Simulation summary

Task: estimate the HSE06 + spin-orbit coupling result for holes in Pt3In7 (Im-3m).
Answer: peak relaxation-time-normalized power factor at 300 K 0.012 ×10¹⁰ W/(m K² s)

Task: estimate the r2SCAN+rVV10 result for Pd5IrSe12 (C2/m).
Answer: avg. Bader vol. (Pd) 15.5 Å³, avg. Bader vol. (Ir) 17.4 Å³ and avg. Bader vol. (Se) 23.4 Å³

Task: estimate the r2SCAN + spin-orbit coupling result for AsCs$_{2}$In (No. 38).
Answer: electronic band gap at the r2SCAN+SOC level 0.38 eV

Task: estimate the r2SCAN result for BrClN$_{2}$Sr$_{4}$ (No. 10).
Answer: calculated direct band gap 2.22 eV

Task: estimate the r2SCAN+rVV10 shifted to the HSE06 gap result for LaAgTeSe (R-3m).
Answer: refractive index at 589 nm (E ⊥ c) 3.26 and index of refraction along c at a wavelength of 589 nm 3.14

Task: estimate the r2SCAN result for Ir$_{3}$Si$_{7}$ (No. 229).
Answer: E$_{hull}$ 60 meV atom⁻¹, cohesive energy (E$_{coh}$) 5.88 eV atom⁻¹, mass density 8.70 g/cm^3 and energy of formation including the spin-orbit interaction -0.460 eV atom⁻¹

Q: What does r2SCAN and r2SCAN+rVV10 give for Si2Se3S (Cm) (remark: signs depend on the cell's orientation)?
A: The r$_{11}$^ion is 0.01 pm/V, the r$_{51}$^ion is -0.12 pm/V, the r$_{53}$^ion is -0.08 pm/V, the r$_{13}$^ion is -0.06 pm/V, the r$_{62}$^ion is 0.03 pm/V and the r$_{42}$^ion is -0.04 pm/V.

Task: estimate the r2SCAN result for TiNbGeC (P-6m2).
Answer: elastic tensor component C$_{11}$ 237 GPa, elastic tensor component C$_{12}$ 156 GPa, elastic tensor component C$_{13}$ 149 GPa, elastic tensor component C$_{33}$ 274 GPa and elastic tensor component C$_{44}$ 135 GPa

Task: estimate the PET-OMat-S (machine-learned potential) result for Fe$_{2}$GaMn$_{4}$Sn (No. 47).
Answer: cell volume per atom 13 Å3/atom

Task: estimate the r2SCAN+rVV10 result for AgBaSeTe$_{2}$Y (No. 63).
Answer: avg. Bader vol. (Ag) 21.4 Å³, avg. Bader vol. (Ba) 27.6 Å³, avg. Bader vol. (Y) 16.1 Å³, avg. Bader vol. (Te) 41.7 Å³ and avg. Bader vol. (Se) 31.4 Å³

Q: What does r2SCAN+rVV10 give for N$_{5}$TaY$_{2}$Zn$_{2}$ (No. 11)?
A: The total magnetic moment per atom is 0.0 Bohr magnetons per atom.

Q: What does r2SCAN give for BaSnO3 (R-3)?
A: The m$_{h}$* (ab plane) is 3.7 m_0 and the hole effective mass along the c axis is 2.4 m_0.

Task: estimate the r2SCAN+rVV10 result for P$_{6}$Si$_{2}$Sr$_{5}$ (No. 55) (at 600 K).
Answer: phononic part of the thermal conductivity 1.7 W/mK, κ$_{lat}$ without phonon-isotope scattering 1.7 W/mK, lattice thermal conductivity at a grain size of 100 nm 1.4 W/mK, phonon thermal diffusivity D$_{ph}$ 1.0 mm²/s, constant-volume volumetric heat capacity ρc_v 1.64 MJ/(m³ K) and C$_{v}$-weighted anharmonic phonon linewidth as % of frequency 3.3

Task: estimate the r2SCAN+rVV10 result for C$_{8}$H$_{12}$N$_{12}$ (No. 14).
Answer: shear modulus G 6.0 GPa, elastic modulus 15.8 GPa, Poisson's ratio 0.32, mass density 1.51 g/cm^3, bulk modulus B 14.2 GPa and universal anisotropy factor A$_{U}$ 2.9

Q: What does r2SCAN give for Ta2VFe3 (R-3m)?
A: The slope of ln(magnetic moment) vs. ln(volume) is 1.43 and the bulk modulus B is 204 GPa.

Q: What does r2SCAN+rVV10 give for Ba$_{4}$Bi$_{3}$KO (No. 140)?
A: The maximum phonon frequency is 322 cm^-1, the ω$_{LO}$,max at Γ is 320 cm^-1, the arithmetic mean of the phonon frequencies is 100 cm^-1, the equivalent Debye temperature for the first phonon frequency moment is 192 K, the largest phonon DOS gap is 123 cm^-1 and the phonon zero-point energy E$_{ZP}$ is 18.7 meV atom⁻¹.

Q: What does r2SCAN give for Hf2InC MAX phase (P63/mmc)?
A: The elastic tensor component C$_{11}$ is 295 GPa, the elastic tensor component C$_{12}$ is 68.5 GPa, the elastic tensor component C$_{13}$ is 66.8 GPa, the elastic tensor component C$_{33}$ is 261 GPa and the elastic tensor component C$_{44}$ is 89.6 GPa.

Task: estimate the r2SCAN result for ScZrCu (I4mm).
Answer: Sc 3d orbital occupancy per atom 1.9, centroid of the occupied Sc 3d PDOS (E$_{F}$ = 0) -1.28 eV, Zr 4d orbital occupancy per atom 3.2, centroid of the occupied Zr 4d PDOS (E$_{F}$ = 0) -1.34 eV, Cu 3d orbital occupancy per atom 9.7 and centroid of the occupied Cu 3d PDOS (E$_{F}$ = 0) -3.26 eV

Task: estimate the HSE06 + spin-orbit coupling result for mobile holes (h⁺) in Ag$_{2}$GeF$_{6}$ (silver hexafluorogermanate) (No. 14) (remark: The holes are so heavy that they may hop rather than move in bands, which the calculation assumes).
Answer: peak relaxation-time-normalized power factor at 300 K 6.8 ×10¹⁰ W/(m K² s), peak relaxation-time-normalized power factor at 600 K 5.5 ×10¹⁰ W/(m K² s) and peak relaxation-time-normalized power factor at 900 K 4.6 ×10¹⁰ W/(m K² s)

Task: estimate the r2SCAN result for Sc3CuAu2 (P4/mmm).
Answer: colour parameter L* 65, a* coordinate in CIELAB color space 15, CIELAB b* (+ yellow, − blue) 10 and CIELAB chroma C* 18

Task: estimate the r2SCAN result for AuCa$_{2}$Pd (No. 123).
Answer: avg. Bader vol. (Ca) 13.7 Å³, avg. Bader vol. (Pd) 30.4 Å³ and avg. Bader vol. (Au) 32.4 Å³

Task: estimate the r2SCAN+rVV10 result for Cl$_{12}$La$_{7}$Pd (No. 2).
Answer: total magnetic moment per atom 0.1 Bohr magnetons per atom

Task: estimate the r2SCAN + spin-orbit coupling result for AlNi$_{9}$V$_{2}$ (No. 123).
Answer: orbital magnetic moment of vanadium with spins along c -0.010 μ_B and V orbital moment for magnetization along the a axis -0.005 μ_B

Q: What does PBEsol give for TiNb5Al2 (P-4m2)?
A: The heat of formation is -0.2 eV atom⁻¹.

Q: What does r2SCAN give for Al$_{2}$LiPd (No. 225)?
A: The heat of formation is -0.7 eV atom⁻¹.

Task: estimate the r2SCAN result for Mn$_{2}$NiSi (No. 119).
Answer: mean Bader charge on manganese atoms 0.43 e, mean Bader charge on nickel atoms -0.42 e and mean Bader charge on silicon atoms -0.43 e

Q: What does r2SCAN give for CoGa$_{2}$La$_{6}$ (No. 189)?
A: The La 5d orbital occupancy per atom is 2.3, the centroid of the occupied La 5d PDOS (E$_{F}$ = 0) is -1.28 eV, the La 4f orbital occupancy per atom is 0.1, the centroid of the occupied La 4f PDOS (E$_{F}$ = 0) is -0.95 eV, the Co 3d orbital occupancy per atom is 7.9 and the centroid of the occupied Co 3d PDOS (E$_{F}$ = 0) is -1.49 eV.

Task: estimate the r2SCAN result for Al$_{2}$GaLu$_{2}$N$_{5}$ (No. 166) (-3.6% uniaxial strain along [1-100], other dimensions held).
Answer: lowest zone-centre optic mode frequency (negative when imaginary) 62.88 cm^-1, relative permittivity ε$_{r}$ (electronic contribution, averaged over directions) 7.090 and orientationally averaged refractive index in the long-wavelength limit 2.663

Q: What does r2SCAN+U+rVV10 give for Cl$_{4}$FeTl (No. 11)?
A: The conduction-band effective mass is 43.00 m_0.

Q: What does r2SCAN with HSE06 band edges give for Si on Ga's site in LiGaSi2O6 (C2/c) (in the growth that favours it most) (remark: further charges may be stable; The perfect crystal gains by a distortion that a defect or a carrier set off in another calculation, so it is probably unstable at 0 K, and these numbers are for the undistorted form)?
A: The defect formation enthalpy with the Fermi energy at midgap is 0.47 eV.

Task: estimate the r2SCAN result for Mg$_{4}$NbPt$_{5}$ (No. 123).
Answer: DOS(E$_{F}$) 0.34 per eV per atom

Task: estimate the HSE06 result for the (100) surface of orthorhombic silver gallium sulfide (top layer S, then Ag, from the bulk band edges).
Answer: E$_{vac}$ − E$_{CBM}$ 4.4 eV